Within r2SCAN with HSE06 band edges, interstitial N in ThNF [R-3m] (in the growth that favours it most) is found to have a formation energy with the Fermi level at midgap of 2.67 eV.

A Se-site vacancy (V(Se)) in monoclinic SbAs3Se6 [P2_1/m] (Wyckoff position 2e (0.98, 0.25, 0.63), at the chemical potential limit most favorable to the defect) was studied in r2SCAN+rVV10 with HSE06 band edges (remark: further charges may be stable), where its formation energy with the Fermi level at midgap equals 1.15 eV.

Mg replacing In (Mg(In)) in orthorhombic InAsS3 [Cmc2_1] (growth conditions most conducive to defect formation) was studied in r2SCAN+rVV10 with HSE06 band edges, where its formation energy with the Fermi level at midgap equals 0.07 eV.

A N-site vacancy (V(N)) in orthorhombic C5H5AgClN3O3 [P2_12_12] (4c site at fractional coordinates (0.07, 0.65, 0.17), chemical potentials from the compound's predicted decomposition products) was studied in r2SCAN+rVV10 with HSE06 band edges, where its formation energy with the Fermi level at midgap equals 1.88 eV.